Simulation summary

With DFT (r2SCAN), we obtain for CmB₃O₆ [C2/c, monoclinic] a volume of 10.1 Å3/atom. With DFT (PBEsol), we obtain for the (110) surface of TiRh2Al3 [P4/mmm] (4.2 Å film) a DOS near E_F (about ±0.2 eV) of 0.802 states/eV per atom.